According to r²SCAN, Sr4AgZn (P4/mmm, No. 123) has a λ_dip (reflectance) of 440 nm and a reflectance R(λ_dip) of 39 %.

At the HSE level, a magnesium-for-indium substitution in cubic indium nitride shows a (0/−) defect level above the top of the valence band of 0.15 eV and a (0/−) defect level below the bottom of the conduction band of 0.32 eV. Measurements on InN (wurtzite, P63mc) find a defect level above the valence band of 60 meV, or 0.06 eV (for Mg, acceptor activation energy).

At the r2SCAN and r2SCAN+rVV10 level, cesium peroxide (Immm, No. 71) shows a high-frequency dielectric constant of 3.02, a lattice contribution to the static dielectric constant of 3.91, a real part of the refractive index of 1.74, a birefringence magnitude of 0.024, a below-bandgap Fresnel reflectance of 0.073 and an electronic dipole polarizability of 9.78 Å³ per formula unit.

At the HSE level, manganese titanate-I (remark: without scattering by spins) shows a HSE06 lattice thermal conductivity in the a direction at 300 K from the phonon BTE of 7.43 W/(m·K), a lattice thermal conductivity κb at 300 K from HSE06 BTE calculations of 7.43 W/(m·K), a lattice thermal cond. κ_latt ∥ c (T = 300 K, HSE06, Boltzmann eq.) of 6.32 W/(m·K), an average lattice thermal conductivity without isotope scattering at 300 K from the Boltzmann transport equation using HSE06 of 7.07 W/(m·K) and a maximum directional lattice thermal conductivity κ_lat at T = 300 K (BTE with HSE06 force constants) of 7.43 W/(m·K).

According to r2SCAN+rVV10 shifted to the HSE06 gap, AgCdScBr6 (P-31c, No. 163) has a n(0) of 2.07, a high-frequency dielectric constant of 4.27, an optical constant n at 589 nm of 2.15, a long-wavelength birefringence of 0.014, a birefringence at 589 nm of 0.015 and an Abbe number Vd of 17.

According to DD-r2SCANH, Sc4TiO8 (Cm, No. 8) has a smallest vertical gap relative to the band gap Eg, both from DD-r2SCANH of 0.00 eV.

At the HSE level, C12H16OSi (P21, No. 4) shows a theoretical VBM–CBM gap of 3.9 eV.

According to PET-OMat-S+D3(BJ) (machine-learned potential), ordered Cd0.4Zn0.6S0.2Se0.8 (R3m, No. 160) (-4.5% biaxial strain in the (11-20) plane, other dimensions held) has an energy relative to the unstrained structure of 45.48 meV per atom and a mean in-plane stress σ∥ (positive = tensile) of -7.178 GPa.

According to mTASK, CuY3N2S2 (P-4m2, No. 115) has a CBM effective mass of 1.95 m0.

At the r²SCAN level, ZnAl2 (Pnma) shows a plasma frequency ωp of 10.64 eV, a root-mean-square Fermi velocity of 13.9 ×10⁵ m/s, a bulk resistivity × electron mean free path of 6.44 ×10⁻¹⁶ Ω m², a lowest Drude plasma frequency of 10.24 eV, a largest principal plasma frequency of 11.21 eV and a ρλ product along the best axis of 5.81 ×10⁻¹⁶ Ω m².

According to r²SCAN, BaIrZnAl2 (P4/mmm, No. 123) has a total spin mag. moment incl. SO coupling of 0.49 μB per formula unit.

At the GGA-PBEsol level, NiAs-type titanium monoselenide (-1% biaxial strain in the (11-20) plane) shows a lowest zone-centre optic mode frequency (negative when imaginary) of 178.0 1/cm.

According to HSE, Mo substituting for Ca in Ca2SnO4 (Pbam) (1 in 8) (remark: doubtful: it includes the strain energy of another functional's geometry) has a substitution energy of 6.0 eV.

At the r2SCAN+rVV10 with HSE06 band edges level, a vertical MgPSe3/InSe heterostructure of monolayers (remark: this method failed a lab check: barrier for holes) shows a valence-band offset (InSe minus MgPSe3) of 0.143 eV.

According to r²SCAN, CrZr3S6 (R-3, No. 148) has a shear elastic modulus of 42.7 GPa, an elastic modulus (E) of 103 GPa, a ν of 0.20, a calculated density of 4.19 g cm⁻³, a bulk modulus of elasticity of 55.5 GPa and a universal elastic anisotropy (AU) of 0.37.

According to r2SCAN+U, Sr3CoInO6 (R-3c, No. 167) (at 600 K) has a frequency below which phonons contribute 50% of κL in 100 nm grains of 81 1/cm and a frequency below which phonons contribute 90% of κL in 100 nm grains of 216 1/cm.

According to r2SCAN+rVV10 with HSE06 band edges, the PbS(100)/BaHfN2(001) heterojunction has a valence-band offset (PbS minus BaHfN2) of 0.83 eV.

At the r2SCAN with HSE06 band edges level, a missing sulfur atom in CdSbS2Cl (Pnma, No. 62) (site 4c at 0.24 0.25 0.33, in the growth that favours it most) shows a defect formation energy ΔHD,q (q = +2, EF = EV) of -1.29 eV.

At the r²SCAN level, Y5Rh2Bi (I4/mcm, No. 140) shows an elastic constant C11 of 96.2 GPa, an elastic constant C12 of 54.1 GPa, an elastic constant C13 of 52.1 GPa, an elastic constant C33 of 59.8 GPa, an elastic constant C44 of 23.1 GPa and an elastic constant C66 of 20.4 GPa.

According to HSE, a nitrogen-for-oxygen substitution in neodymium gallium borate (R32, No. 155) (site 9e at 0.59 0 0.5) (remark: further charges may be stable; 4f levels left out) has a (0/−) defect level above the top of the valence band of 2.26 eV and a (0/−) defect level below the bottom of the conduction band of 4.38 eV.

At the r²SCAN level, CsSn4O8 (I4/m, No. 87) shows an ε2 at 0.5 eV excluding the intraband (Drude) term of 12, an ε2 at 0.75 eV excluding the intraband (Drude) term of 3.6, an ε2 at 1 eV excluding the intraband (Drude) term of 1.2, an ε2 at 1.25 eV excluding the intraband (Drude) term of 0.48, an ε2 at 1.5 eV excluding the intraband (Drude) term of 0.21 and an ε2 at 2 eV excluding the intraband (Drude) term of 0.14.

At the r²SCAN level, Bi2CuSbO6 (P21/c) shows an abs(CQ) for Cu of 44.7 MHz, a highest ν_NQR(Cu) of 25.6 MHz, an electric field gradient Vzz at Sb of 10.5 ×10²¹ V/m², an asymmetry parameter of the electric field gradient at Sb of 0.35, an abs(CQ) for Sb of 138 MHz and a highest ν_NQR(Sb) of 40.6 MHz.

According to GGA-PBEsol, ordered In0.8Al0.2P0.8As0.2 (I-4m2, No. 119) has a polycrystalline shear wave velocity of 2.683 km s⁻¹ and an elastic-constant Debye temperature TD of 305.6 K.

According to r2SCAN+U, CsFe(SO4)2 (P-3) (at 300 K) has a lattice thermal conductivity (kL) of 1.6 W/(m·K), a κL (isotopically pure) of 1.6 W/(m·K) and a volumetric heat capacity at constant volume of 1.80 MJ/(m³ K).